DFT results

La₂Y₄Sn₃O₂ (I4/mmm) by r²SCAN → computed band gap 0.00 eV
LaAu3Si (I4mm) by r²SCAN → number of 3p electrons per silicon atom in filled states 3.2, occupied Si 3p band center relative to the Fermi level -3.78 eV
ordered Cd₀.₅Hg₀.₂₅Zn₀.₂₅Te (Pm) by r²SCAN → theoretical density 6.194 g/cm^3, mean nearest-neighbour (NN) spacing 2.747 Å, a-axis lattice constant 7.902 Å, cell parameter along the b axis 4.555 Å, length of lattice vector c 7.910 Å, β (conventional cell) 109.5 °
CdSiAsP (I2₁2₁2₁), at 600 K by r²SCAN → third- to second-order force ratio F3/F2 in percent at classical thermal displacements 24, percentage share of four-phonon interactions in the scattering of heat-conducting phonons 19, percentage of κ_lat carried by phonon coherences 3
NaLi₂Ta₃O₆ (Cm) by GGA-PBEsol → lowest zone-center optical phonon frequency (negative if imaginary) 163.2 cm-1, mean electronic dielectric constant ε∞ 7.459, zero-frequency electronic refractive index (directional average) 2.731
InGa₂N₂As (P3m1), +3.6% biaxial strain in the (10-10) plane, other dimensions held by HISS → density of electronic states g(E) within roughly 0.2 eV on either side of the Fermi level 0.055 states/eV per atom, ΔE vs. the undeformed cell 36.51 meV atom⁻¹, ⟨σ∥⟩ (tension positive) 9.226 GPa
Ga₂BiSbS₄ (P2) by PET-OMat-S (machine-learned potential) → ω_max(Γ) of the simulation cell 338.7 cm-1
La2Ni5Cu5 (Pmmm) by r²SCAN → shear elastic modulus 54.8 GPa, elastic modulus (E) 144 GPa, Poisson's ratio (μ) 0.31, theoretical density 8.46 g/cm^3, inverse volume compressibility 129 GPa, universal elastic anisotropy index 0.17